Simulation summary

compound	space group	theory	result
trigonal Zr2Sn3S7Se3	P3m1, #156	r2SCAN+D3(BJ)	unit cell volume (15 atoms) 355.9 Å³
PrZn3WN5	P21	r2SCAN meta-GGA	unit cell volume (Z = 8) 1078 Å³; volume per atom 13.48 Å³
tetragonal Li3AgBe4P4	I4mm, #107	DFT (PBE)	conventional cell volume 324.6 Å³; number of formula units Z 2
trigonal Li14P2N6O3	P-3, #147	r2SCAN meta-GGA	unit-cell volume 217.6 Å³; number of formula units Z 1
triclinic Si3B3O9(BO3)	P1, #1	DFT (PBE)	cell volume V (Z = 1) 523.3 Å³
CuCo2Pd	P4mm	DFT (PBE)	cell volume 49.55 Å³; number of atoms in the cell 4; volume per atom 12.39 Å³
rhombohedral Ca2BiCl	R-3m, #166	r2SCAN meta-GGA	unit cell volume (hexagonal axes, 12 atoms) 372.2 Å³; volume per atom 31.01 Å³
alpha-cesium chloride	Pm-3m, #221	optB88-vdW	unit cell volume 69.10 Å³; number of formula units Z 1
monoclinic CdMgS2	Cm, #8	vdW-DF-cx	conventional cell volume (16 atoms) 388.3 Å³
Pt4Ni5	C2/m	r2SCAN meta-GGA	volume of the unit cell 232.4 Å³; number of formula units Z 2; volume per atom 12.91 Å³
rhombohedral HgHfO3	R-3c, #167	r2SCAN meta-GGA	unit cell volume (hexagonal axes) 391.2 Å³; number of atoms in the cell 30
monoclinic Fe2(PO4)F3	C2, #5	DFT (PBE)	unit cell volume (Z = 2) 428.6 Å³